Br₁₂NaPu₅ in C2/m by HSE06 => computed band gap 0.00 eV
NaPbPdF6 in P42nm by r²SCAN => formation energy -2.16 eV per atom
chromium nickel phosphide (CrNiP) in Pnma, no. 62, (001) facet, 10.0-Å-thick slab by HSE06 (remark: not the ground state) => computed band gap 0.00 eV
potassium cadmium plutonium oxide (K<sub>3</sub>Cd<sub>2</sub>PuO<sub>6</sub>) in C2/m, no. 12 by r²SCAN => volume 15.4 Å³ per atom
cesium rubidium molybdenum fluoride (CsRb<sub>2</sub>Mo<sub>3</sub>F<sub>12</sub>) in R-3m, no. 166 by r²SCAN+U => electrons per atom (filled shells, F 2p) 5.7, band centre from the valence band top (filled shells, F 2p) -4.45 eV
lead telluride (PbTe<sub>3</sub>) in P4/nmm, no. 129 by r²SCAN+rVV10 => shear modulus 10.8 GPa, Young's modulus 30.0 GPa, Poisson ratio 0.40, density 7.45 g/cm³, hydrostatic bulk modulus 48.1 GPa, universal anisotropy index 10
wurtzite MgSe in P63mc, -4.5% biaxial strain in the (10-10) plane by HSE06 => lowest optical phonon at the zone centre (negative if imaginary) 54.78 cm⁻¹
lanthanum yttrium vanadium oxide (LaY<sub>3</sub>V<sub>4</sub>O<sub>16</sub>) in C222, no. 21, at T = 600 K by r²SCAN => frequency below which heat is carried in 100 nm grains (50%) 72 cm-1, frequency below which heat is carried in 100 nm grains (90%) 296 cm-1